{"compound": "SiNO glass (atomic ratio Si:N:O = 40:40:20)", "system": "H_O defect", "method": "HSE", "remark": "this method missed its lab check in oxides; a learned potential made the glass", "SD of vertical charge transition level from E_VBM across defect sites (q: 0 → +1) [eV]": 0.54, "SD of vertical charge transition level from E_VBM across defect sites (q: 0 → -1) [eV]": 0.58}
{"compound": "HfSiNO glass (atomic ratio Hf:Si:N:O = 18.2:18.2:18.2:45.5)", "system": "P_Si defect", "method": "HSE", "remark": "this method missed its lab check in oxides; a learned potential made the glass", "SD of vertical charge transition level from E_VBM across defect sites (q: -1 → 0) [eV]": 0.08}
{"compound": "ZrAlO glass (atomic ratio Zr:Al:O = 18.2:18.2:63.6)", "system": "H_O defect", "method": "HSE", "remark": "this method missed its lab check; a learned potential made the glass; only 2 of 6 sites gave a value", "SD of vertical charge transition level from E_VBM across defect sites (q: -1 → 0) [eV]": 1.13}
{"compound": "AlSiO glass (atomic ratio Al:Si:O = 25:12.5:62.5)", "system": "Hf_Al defect", "method": "HSE", "remark": "this method missed its lab check; a learned potential made the glass; HSE06 spreads holes too much in silica", "SD of vertical charge transition level from E_VBM across defect sites (q: 0 → +1) [eV]": 0.40, "SD of vertical charge transition level from E_VBM across defect sites (q: -1 → 0) [eV]": 1.24}
{"compound": "ZnSnO glass (atomic ratio Zn:Sn:O = 20:20:60)", "system": "Cu_i defect", "method": "HSE", "remark": "this method missed its lab check; a learned potential made the glass", "SD of vertical charge transition level from E_VBM across defect sites (q: +3 → +2) [eV]": 0.32, "SD of vertical charge transition level from E_VBM across defect sites (q: +1 → +2) [eV]": 0.11}
{"compound": "SiO glass (atomic ratio Si:O = 33.3:66.7)", "system": "Re_Si defect", "method": "HSE", "remark": "this method missed its lab check; a learned potential made the glass; HSE06 spreads holes too much in silica", "SD of vertical charge transition level from E_VBM across defect sites (q: +2 → +1) [eV]": 0.09, "SD of vertical charge transition level from E_VBM across defect sites (q: +1 → 0) [eV]": 0.19, "SD of vertical charge transition level from E_VBM across defect sites (q: 0 → +1) [eV]": 0.27, "SD of vertical charge transition level from E_VBM across defect sites (q: 0 → -1) [eV]": 0.32, "SD of vertical charge transition level from E_VBM across defect sites (q: -1 → 0) [eV]": 0.58}
{"compound": "InGaZnO glass (atomic ratio In:Ga:Zn:O = 14.3:14.3:14.3:57.1)", "system": "Au_i defect", "method": "HSE", "remark": "this method missed its lab check; a learned potential made the glass", "SD of vertical charge transition level from E_VBM across defect sites (q: +2 → +1) [eV]": 0.25, "SD of vertical charge transition level from E_VBM across defect sites (q: 0 → +1) [eV]": 0.24, "SD of vertical charge transition level from E_VBM across defect sites (q: -1 → 0) [eV]": 0.17}
{"compound": "AlO glass (atomic ratio Al:O = 40:60)", "system": "Pd_Al defect", "method": "HSE", "remark": "this method missed its lab check; a learned potential made the glass; often inside a band", "SD of vertical charge transition level from E_VBM across defect sites (q: -1 → -2) [eV]": 0.72, "SD of vertical charge transition level from E_VBM across defect sites (q: -2 → -3) [eV]": 0.63}
{"compound": "HfSiO glass (atomic ratio Hf:Si:O = 16.7:16.7:66.7)", "system": "Cu_i defect", "method": "HSE", "remark": "this method missed its lab check; a learned potential made the glass", "SD of vertical charge transition level from E_VBM across defect sites (q: +2 → +1) [eV]": 0.49, "SD of vertical charge transition level from E_VBM across defect sites (q: 0 → +1) [eV]": 0.42, "SD of vertical charge transition level from E_VBM across defect sites (q: 0 → -1) [eV]": 0.17, "SD of vertical charge transition level from E_VBM across defect sites (q: -1 → 0) [eV]": 0.66}
{"compound": "amorphous TiO2", "system": "Mn on Ti's site", "method": "HSE", "remark": "this method missed its lab check; a learned potential made the glass; only 2 of 6 sites gave a value", "SD of vertical charge transition level from E_VBM across defect sites (q: 0 → +1) [eV]": 0.35, "SD of vertical charge transition level from E_VBM across defect sites (q: -1 → -2) [eV]": 0.18}
{"compound": "amorphous MgAl2O4", "system": "Sb on Al's site", "method": "HSE", "remark": "this method missed its lab check; a learned potential made the glass", "SD of vertical charge transition level from E_VBM across defect sites (q: +2 → +1) [eV]": 0.48, "SD of vertical charge transition level from E_VBM across defect sites (q: +1 → +2) [eV]": 0.60, "SD of vertical charge transition level from E_VBM across defect sites (q: +1 → 0) [eV]": 0.54, "SD of vertical charge transition level from E_VBM across defect sites (q: 0 → +1) [eV]": 0.40, "SD of vertical charge transition level from E_VBM across defect sites (q: -1 → 0) [eV]": 0.57}
{"compound": "LaHfO glass (atomic ratio La:Hf:O = 18.2:18.2:63.6)", "system": "H_i defect", "method": "HSE", "remark": "this method missed its lab check; a learned potential made the glass", "SD of vertical charge transition level from E_VBM across defect sites (q: -1 → 0) [eV]": 0.17}
{"compound": "TaO glass (atomic ratio Ta:O = 28.6:71.4)", "system": "Cu_Ta defect", "method": "HSE", "remark": "this method missed its lab check; a learned potential made the glass; often inside a band", "SD of vertical charge transition level from E_VBM across defect sites (q: -3 → -4) [eV]": 0.35}
{"compound": "WO glass (atomic ratio W:O = 25:75)", "system": "Cl_i defect", "method": "HSE", "remark": "this method missed its lab check; a learned potential made the glass; only 2 of 6 sites gave a value", "SD of vertical charge transition level from E_VBM across defect sites (q: 0 → +1) [eV]": 0.04}
{"compound": "NaSiO glass (atomic ratio Na:Si:O = 22.2:22.2:55.6)", "system": "Sb_Si defect", "method": "HSE", "remark": "this method missed its lab check; a learned potential made the glass; HSE06 spreads holes too much in silica; often inside a band", "SD of vertical charge transition level from E_VBM across defect sites (q: 0 → +1) [eV]": 0.52}
{"compound": "SnO glass (atomic ratio Sn:O = 33.3:66.7)", "system": "C_O defect", "method": "HSE", "remark": "this method missed its lab check; a learned potential made the glass; only 3 of 6 sites gave a value", "SD of vertical charge transition level from E_VBM across defect sites (q: 0 → +1) [eV]": 0.27}
{"compound": "AlNO glass (atomic ratio Al:N:O = 42.9:14.3:42.9)", "system": "Au_Al defect", "method": "HSE", "remark": "this method missed its lab check in oxides; a learned potential made the glass", "SD of vertical charge transition level from E_VBM across defect sites (q: 0 → -1) [eV]": 0.58, "SD of vertical charge transition level from E_VBM across defect sites (q: -1 → 0) [eV]": 0.42, "SD of vertical charge transition level from E_VBM across defect sites (q: -1 → -2) [eV]": 0.65, "SD of vertical charge transition level from E_VBM across defect sites (q: -2 → -1) [eV]": 0.35}
{"compound": "ZrO glass (atomic ratio Zr:O = 33.3:66.7)", "system": "electrons trapped by the film itself", "method": "HSE", "remark": "this method missed its lab check; a learned potential made the glass", "SD of vertical charge transition level from E_VBM across defect sites (q: -1 → 0) [eV]": 0.10, "SD of vertical charge transition level from E_VBM across defect sites (q: -2 → -1) [eV]": 0.22}
{"compound": "LaO glass (atomic ratio La:O = 40:60)", "system": "Mo_La defect", "method": "HSE", "remark": "this method missed its lab check; a learned potential made the glass", "SD of vertical charge transition level from E_VBM across defect sites (q: +3 → +2) [eV]": 0.12, "SD of vertical charge transition level from E_VBM across defect sites (q: +2 → +3) [eV]": 0.15, "SD of vertical charge transition level from E_VBM across defect sites (q: +2 → +1) [eV]": 0.16, "SD of vertical charge transition level from E_VBM across defect sites (q: +1 → +2) [eV]": 0.16, "SD of vertical charge transition level from E_VBM across defect sites (q: +1 → 0) [eV]": 0.14, "SD of vertical charge transition level from E_VBM across defect sites (q: 0 → +1) [eV]": 0.15}
{"compound": "amorphous Nb2O5", "system": "Ru on Nb's site", "method": "HSE", "remark": "this method missed its lab check; a learned potential made the glass", "SD of vertical charge transition level from E_VBM across defect sites (q: -3 → -2) [eV]": 0.29}